cubic IrRhSiZn (F-43m) was studied in r²SCAN, where its DOS at EF with SOC equals 0.41 per eV per atom and its atomization energy per atom with SOC equals 5.00 eV/atom.
Within r²SCAN, tetragonal CuLu3Ru2 (P4/mmm) is found to have a ⟨V_Bader⟩(Lu) of 14.4 Å^3, a ⟨V_Bader⟩(Ru) of 23.6 Å^3 and a ⟨V_Bader⟩(Cu) of 21.0 Å^3.
cubic CdNi (Fd-3m) was studied in r²SCAN, where its Vzz(Cd) equals -7.39 ×10²¹ V/m² and its Cd quadrupolar asymmetry parameter ηQ equals 0.93.
rhombohedral Cu3LuPt2 (R3m) was studied in r²SCAN, where its bare intraband plasma frequency ħω_p equals 4.14 eV, its minimum unscreened plasma energy over polarizations equals 3.99 eV, its quasi-static Q_LSPR (−ε1/ε2) at 633 nm equals 0.22, its solar absorptance of an opaque sample equals 37 %, its luminous transmittance T_lum for a 10 nm thin film equals 22 % and its spectral extent of optical hyperbolicity equals 0.00 eV.
Within r²SCAN, tetragonal AgAu4Pd3 (I4/mmm) is found to have a Pd 4d orbital occupancy per atom of 9.5, a DOS-weighted average of E − EF over occupied Pd 4d states of -2.02 eV, an Ag 4d orbital occupancy per atom of 9.9, a DOS-weighted average of E − EF over occupied Ag 4d states of -4.24 eV, an Au 5d orbital occupancy per atom of 9.7 and a DOS-weighted average of E − EF over occupied Au 5d states of -4.03 eV.
a bilayer with GeSe on top of HgI2 was studied in r²SCAN+rVV10, where its interlayer adhesion energy equals 12.72 meV Å⁻², its van der Waals gap equals 3.431 angstrom and its interfacial dipole step ΔV equals 0.011 eV.
Within PBEsol, hexagonal GeHf3Si2Zr3 (P-62m) is found to have a density of states within about 0.2 eV of the Fermi energy of 0.602 states/eV per atom, a Hill-averaged shear modulus GH of 74.56 GPa, a Young's modulus (Voigt–Reuss–Hill average) of 189.6 GPa, a C11 of 237.0 GPa, a C12 of 89.14 GPa and a C13 of 100.6 GPa.
Nb3VAu2 (P1) was studied in PET-MAD-S 1.6 (machine-learned potential) (remark: without LO-TO splitting), where its highest optical phonon frequency at Γ equals 236 cm-1.
A neutral missing tantalum atom (site 3 of 5) in monoclinic NbTa11 (C2/m) (supercell of 36 atoms) was studied in mBEEF, where its density of states within about 0.4 eV of the Fermi energy equals 1.284 states/eV per atom.
monoclinic LaMg11Pd (C2/m) was studied in r²SCAN, where its absorption cross section per unit volume of a small sphere in water from 400 to 700 nm equals 15 μm²/μm³ and its absorption cross section per unit volume of a small sphere in water from 700 to 1350 nm equals 3.4 μm²/μm³.
LaPt4Sn12 (Im-3) was studied in r²SCAN, where its DOS at EF with SOC equals 0.51 per eV per atom.
Within r²SCAN, tetragonal AlAu4Sr2Zn3 (P-4m2) is found to have a mean atomic volume of 21.3 Å³/atom.
hexagonal CFO3RbSr (P-6m2) (+1% isotropic strain within the (10-10) plane) was studied in MS0, where its energy relative to the unstrained structure equals 0.672 meV atom⁻¹ and its mean biaxial stress (tension positive) equals 0.903 GPa.
Within r²SCAN, tetragonal Au2CuPd5 (I4/mmm) is found to have a shear modulus of 52.0 GPa, a modulus of elasticity of 142 GPa, a Poisson's ratio of 0.37, a crystallographic density Dx of 13.5 g/cc, a bulk modulus −V(∂P/∂V) of 176 GPa and a universal anisotropy index A^U of 1.1.
Within optB88-vdW, rutile osmium dioxide is found to have a net spin moment of 0.00 μ_B/atom.
Within r²SCAN, Pd5SnP (P4/mmm) is found to have a net spin moment of 0.00 μ_B/atom.
hexagonal AlC2InV4 (P-6m2) was studied in r²SCAN, where its crystallographic density Dx equals 6.11 g/cc, its E_hull (compound itself excluded from the hull) equals 15 meV atom⁻¹, its E_coh equals 5.49 eV/atom and its DOS at EF equals 0.61 per eV per atom.
Interstitial H in Rb6InP3S14 (C2/c) was studied in r²SCAN+rVV10 with HSE06 band edges, where its ZPL (h⁺ capture at q = 0) equals 1.79 eV and its relaxation energy E_rel (hole capture, initial charge 0) equals 1.47 eV.
Within r²SCAN, monoclinic MnNa2S6Sb2 (C2/m) is found to have a magnitude of the spin contribution to the manganese magnetic moment in the presence of SOC of 3.62 Bohr magnetons and a total spin moment M_spin with spin–orbit coupling (SOC) of 3.46 μB per formula unit.
Within optB88-vdW, a neutral missing aluminum atom (site 1 of 5) in monoclinic Ag5Al7 (Pm) (supercell of 24 atoms) is found to have a density of states within about 0.4 eV of the Fermi energy of 0.321 states/eV per atom.
monoclinic AsPTe3 (P2/m) was studied in r²SCAN+D3(BJ), where its crystallographic density Dx equals 5.987 g/cc, its ⟨dNN⟩ equals 2.782 angstrom, its cell length a equals 6.893 angstrom, its b-axis length equals 3.966 angstrom, its c-axis lattice parameter equals 10.18 angstrom and its lattice angle β of the conventional cell equals 102.9 deg.
tetragonal AlAu3La2Zn4 (P-4m2) was studied in r²SCAN, where its plasma frequency equals 4.76 eV, its rms band velocity at the Fermi level equals 5.48 ×10⁵ m/s, its resistivity–mean free path product (ρλ) equals 12.4 ×10⁻¹⁶ Ω m², its minimum plasma energy ħω_p equals 3.31 eV, its largest intraband plasma frequency equals 5.34 eV and its ρ × λ (best axis) equals 9.88 ×10⁻¹⁶ Ω m².
Within r²SCAN, a (0001) slab of rhombohedral Co3Fe2 (R-3m) (4.0 Å thick) is found to have a net spin moment of 2.36 μ_B/atom.
An interstitial nitrogen atom in a-GeO2 (site-averaged) was studied in HSE06 (remark: this method failed its lab check; a learned potential made the glass), where its (+1/0) donor level above the valence band equals 2.39 eV, its (+1/0) donor level below the conduction band equals 2.84 eV, its (0/-1) acceptor level above the valence band equals 3.88 eV and its (0/-1) acceptor level below the conduction band equals 1.35 eV.